Computed values

## monoclinic Ga2InPt3 (P2_1/m)
r2SCAN meta-GGA results
Fermi-level DOS projected onto Pt 5d orbitals (per eV per Pt atom): 0.16
Fermi-level DOS projected onto In 5s orbitals (per eV per In atom): 0.069
Fermi-level DOS projected onto In 5p orbitals (per eV per In atom): 0.19
Fermi-level DOS projected onto Ga 4s orbitals (per eV per Ga atom): 0.053
Fermi-level DOS projected onto Ga 4p orbitals (per eV per Ga atom): 0.23

## orthorhombic AlZnZr3 (Cmcm)
r2SCAN meta-GGA results
Fermi-level DOS projected onto Zr 4d orbitals (per eV per Zr atom): 0.77
Fermi-level DOS projected onto Zn 3d orbitals (per eV per Zn atom): 0.007
Fermi-level DOS projected onto Al 3p orbitals (per eV per Al atom): 0.22

## SrAg4Sb2 (R-3m)
r2SCAN meta-GGA results
Fermi-level DOS projected onto Sr 4d orbitals (per eV per Sr atom): 0.23
Fermi-level DOS projected onto Ag 4d orbitals (per eV per Ag atom): 0.017
Fermi-level DOS projected onto Sb 5s orbitals (per eV per Sb atom): 0.006
Fermi-level DOS projected onto Sb 5p orbitals (per eV per Sb atom): 0.15

## tetragonal GaLa2Pt3Zn4 (P-4m2)
r2SCAN meta-GGA results
Fermi-level DOS projected onto La 5d orbitals (per eV per La atom): 0.79
Fermi-level DOS projected onto La 4f orbitals (per eV per La atom): 0.10
Fermi-level DOS projected onto Pt 5d orbitals (per eV per Pt atom): 0.21
Fermi-level DOS projected onto Zn 3d orbitals (per eV per Zn atom): 0.010
Fermi-level DOS projected onto Ga 4s orbitals (per eV per Ga atom): 0.077
Fermi-level DOS projected onto Ga 4p orbitals (per eV per Ga atom): 0.54

## BaAu (Pnma)
r2SCAN meta-GGA results
Fermi-level DOS projected onto Ba 5d orbitals (per eV per Ba atom): 0.85
Fermi-level DOS projected onto Au 5d orbitals (per eV per Au atom): 0.032

## IrPt (P4/nmm)
r2SCAN meta-GGA results
Fermi-level DOS projected onto Ir 5d orbitals (per eV per Ir atom): 1.00
Fermi-level DOS projected onto Pt 5d orbitals (per eV per Pt atom): 0.79

## monoclinic Ca8Mg2Zn (C2/m)
r2SCAN meta-GGA results
Fermi-level DOS projected onto Ca 3d orbitals (per eV per Ca atom): 0.97
Fermi-level DOS projected onto Zn 3d orbitals (per eV per Zn atom): 0.006

## tetragonal Au4Ca2SnZn3 (P-4m2)
r2SCAN meta-GGA results
Fermi-level DOS projected onto Ca 3d orbitals (per eV per Ca atom): 0.50
Fermi-level DOS projected onto Au 5d orbitals (per eV per Au atom): 0.067
Fermi-level DOS projected onto Zn 3d orbitals (per eV per Zn atom): 0.007
Fermi-level DOS projected onto Sn 5s orbitals (per eV per Sn atom): 0.035
Fermi-level DOS projected onto Sn 5p orbitals (per eV per Sn atom): 0.54

## orthorhombic B3TaZr (Cmcm)
r2SCAN meta-GGA results
Fermi-level DOS projected onto Zr 4d orbitals (per eV per Zr atom): 0.21
Fermi-level DOS projected onto Ta 5d orbitals (per eV per Ta atom): 0.34
Fermi-level DOS projected onto B 2p orbitals (per eV per B atom): 0.047

## tetragonal BiCa5Pd2 (I4/mcm)
r2SCAN meta-GGA results
Fermi-level DOS projected onto Ca 3d orbitals (per eV per Ca atom): 0.38
Fermi-level DOS projected onto Pd 4d orbitals (per eV per Pd atom): 0.097
Fermi-level DOS projected onto Bi 6s orbitals (per eV per Bi atom): 0.015
Fermi-level DOS projected onto Bi 6p orbitals (per eV per Bi atom): 0.40

## tetragonal NbZr (P4/nmm)
r2SCAN meta-GGA results
Fermi-level DOS projected onto Zr 4d orbitals (per eV per Zr atom): 1.31
Fermi-level DOS projected onto Nb 4d orbitals (per eV per Nb atom): 1.07

## ScHfPt (Pnma)
r2SCAN meta-GGA results
Fermi-level DOS projected onto Sc 3d orbitals (per eV per Sc atom): 0.73
Fermi-level DOS projected onto Hf 5d orbitals (per eV per Hf atom): 0.52
Fermi-level DOS projected onto Pt 5d orbitals (per eV per Pt atom): 0.10

## ZrCu2 (I4/mmm)
r2SCAN meta-GGA results
Fermi-level DOS projected onto Zr 4d orbitals (per eV per Zr atom): 0.81
Fermi-level DOS projected onto Cu 3d orbitals (per eV per Cu atom): 0.071

## cubic Ba2BiGaO6 (Fm-3m)
r2SCAN meta-GGA results
Fermi-level DOS projected onto Ba 5d orbitals (per eV per Ba atom): 0.003
Fermi-level DOS projected onto Bi 6s orbitals (per eV per Bi atom): 0.001
Fermi-level DOS projected onto Bi 6p orbitals (per eV per Bi atom): 0.00
Fermi-level DOS projected onto Ga 4s orbitals (per eV per Ga atom): 0.001
Fermi-level DOS projected onto Ga 4p orbitals (per eV per Ga atom): 0.00
Fermi-level DOS projected onto O 2p orbitals (per eV per O atom): 0.066

## orthorhombic AsMg5Pd6 (Cmmm)
r2SCAN meta-GGA results
Fermi-level DOS projected onto Pd 4d orbitals (per eV per Pd atom): 0.23
Fermi-level DOS projected onto As 4s orbitals (per eV per As atom): 0.11
Fermi-level DOS projected onto As 4p orbitals (per eV per As atom): 0.55

## hexagonal lanthanum disilicide (P6/mmm)
r2SCAN meta-GGA results
Fermi-level DOS projected onto La 5d orbitals (per eV per La atom): 0.66
Fermi-level DOS projected onto La 4f orbitals (per eV per La atom): 0.23
Fermi-level DOS projected onto Si 3p orbitals (per eV per Si atom): 0.37

## monoclinic Mg2Sc3Zn2 (C2/m)
r2SCAN meta-GGA results
Fermi-level DOS projected onto Sc 3d orbitals (per eV per Sc atom): 1.49
Fermi-level DOS projected onto Zn 3d orbitals (per eV per Zn atom): 0.014

## hexagonal In3RuSc3Sn2 (P-62m)
r2SCAN meta-GGA results
Fermi-level DOS projected onto Sc 3d orbitals (per eV per Sc atom): 0.46
Fermi-level DOS projected onto Ru 4d orbitals (per eV per Ru atom): 0.17
Fermi-level DOS projected onto In 5s orbitals (per eV per In atom): 0.015
Fermi-level DOS projected onto In 5p orbitals (per eV per In atom): 0.12
Fermi-level DOS projected onto Sn 5s orbitals (per eV per Sn atom): 0.006
Fermi-level DOS projected onto Sn 5p orbitals (per eV per Sn atom): 0.058

## CaLaPtAu (Amm2)
r2SCAN meta-GGA results
Fermi-level DOS projected onto Ca 3d orbitals (per eV per Ca atom): 0.41
Fermi-level DOS projected onto La 5d orbitals (per eV per La atom): 1.04
Fermi-level DOS projected onto La 4f orbitals (per eV per La atom): 0.10
Fermi-level DOS projected onto Pt 5d orbitals (per eV per Pt atom): 0.11
Fermi-level DOS projected onto Au 5d orbitals (per eV per Au atom): 0.046

## MgIn3Sn (P21/c)
r2SCAN meta-GGA results
Fermi-level DOS projected onto In 5s orbitals (per eV per In atom): 0.11
Fermi-level DOS projected onto In 5p orbitals (per eV per In atom): 0.33
Fermi-level DOS projected onto Sn 5s orbitals (per eV per Sn atom): 0.087
Fermi-level DOS projected onto Sn 5p orbitals (per eV per Sn atom): 0.41

## tetragonal AlCu6Si (P4/mmm)
r2SCAN meta-GGA results
Fermi-level DOS projected onto Cu 3d orbitals (per eV per Cu atom): 0.097
Fermi-level DOS projected onto Al 3p orbitals (per eV per Al atom): 0.37
Fermi-level DOS projected onto Si 3p orbitals (per eV per Si atom): 0.54

## hexagonal In2PPd6 (P-62m)
r2SCAN meta-GGA results
Fermi-level DOS projected onto Pd 4d orbitals (per eV per Pd atom): 0.22
Fermi-level DOS projected onto In 5s orbitals (per eV per In atom): 0.095
Fermi-level DOS projected onto In 5p orbitals (per eV per In atom): 0.32
Fermi-level DOS projected onto P 3p orbitals (per eV per P atom): 0.43

## orthorhombic CrIr6W5 (Immm)
r2SCAN meta-GGA results
Fermi-level DOS projected onto W 5d orbitals (per eV per W atom): 0.46
Fermi-level DOS projected onto Cr 3d orbitals (per eV per Cr atom): 0.81
Fermi-level DOS projected onto Ir 5d orbitals (per eV per Ir atom): 0.28

## Heusler Ni2TiGa (Fm-3m)
r2SCAN meta-GGA results
Fermi-level DOS projected onto Ni 3d orbitals (per eV per Ni atom): 0.81
Fermi-level DOS projected onto Ti 3d orbitals (per eV per Ti atom): 1.17
Fermi-level DOS projected onto Ga 4s orbitals (per eV per Ga atom): 0.026
Fermi-level DOS projected onto Ga 4p orbitals (per eV per Ga atom): 0.35

## BiMgRh2O6 (R3)
r2SCAN meta-GGA results
Fermi-level DOS projected onto Bi 6s orbitals (per eV per Bi atom): 0.32
Fermi-level DOS projected onto Bi 6p orbitals (per eV per Bi atom): 0.089
Fermi-level DOS projected onto Rh 4d orbitals (per eV per Rh atom): 0.86
Fermi-level DOS projected onto O 2p orbitals (per eV per O atom): 0.33

## tetragonal Ir2MgSc (P4/mmm)
r2SCAN meta-GGA results
Fermi-level DOS projected onto Sc 3d orbitals (per eV per Sc atom): 0.25
Fermi-level DOS projected onto Ir 5d orbitals (per eV per Ir atom): 0.29

## tetragonal BaIn2Sn2 (I4/mmm)
r2SCAN meta-GGA results
Fermi-level DOS projected onto Ba 5d orbitals (per eV per Ba atom): 0.33
Fermi-level DOS projected onto In 5s orbitals (per eV per In atom): 0.15
Fermi-level DOS projected onto In 5p orbitals (per eV per In atom): 0.20
Fermi-level DOS projected onto Sn 5s orbitals (per eV per Sn atom): 0.088
Fermi-level DOS projected onto Sn 5p orbitals (per eV per Sn atom): 0.38

## La2Rh5Zn2Bi (P4/mbm)
r2SCAN meta-GGA results
Fermi-level DOS projected onto La 5d orbitals (per eV per La atom): 0.24
Fermi-level DOS projected onto La 4f orbitals (per eV per La atom): 0.034
Fermi-level DOS projected onto Rh 4d orbitals (per eV per Rh atom): 0.41
Fermi-level DOS projected onto Zn 3d orbitals (per eV per Zn atom): 0.012
Fermi-level DOS projected onto Bi 6s orbitals (per eV per Bi atom): 0.059
Fermi-level DOS projected onto Bi 6p orbitals (per eV per Bi atom): 0.32

## triclinic Al2Ga2Mg7 (P-1)
r2SCAN meta-GGA results
Fermi-level DOS projected onto Ga 4s orbitals (per eV per Ga atom): 0.080
Fermi-level DOS projected onto Ga 4p orbitals (per eV per Ga atom): 0.48
Fermi-level DOS projected onto Al 3p orbitals (per eV per Al atom): 0.48

## tetragonal BiCa2Pd9 (P4/mmm)
r2SCAN meta-GGA results
Fermi-level DOS projected onto Ca 3d orbitals (per eV per Ca atom): 0.23
Fermi-level DOS projected onto Pd 4d orbitals (per eV per Pd atom): 0.54
Fermi-level DOS projected onto Bi 6s orbitals (per eV per Bi atom): 0.066
Fermi-level DOS projected onto Bi 6p orbitals (per eV per Bi atom): 0.47

## orthorhombic Cu2LaY (Amm2)
r2SCAN meta-GGA results
Fermi-level DOS projected onto La 5d orbitals (per eV per La atom): 1.18
Fermi-level DOS projected onto La 4f orbitals (per eV per La atom): 0.12
Fermi-level DOS projected onto Y 4d orbitals (per eV per Y atom): 1.04
Fermi-level DOS projected onto Cu 3d orbitals (per eV per Cu atom): 0.077

## cubic AgInLiSc (F-43m)
r2SCAN meta-GGA results
Fermi-level DOS projected onto Sc 3d orbitals (per eV per Sc atom): 0.43
Fermi-level DOS projected onto Ag 4d orbitals (per eV per Ag atom): 0.019
Fermi-level DOS projected onto In 5s orbitals (per eV per In atom): 0.002
Fermi-level DOS projected onto In 5p orbitals (per eV per In atom): 0.063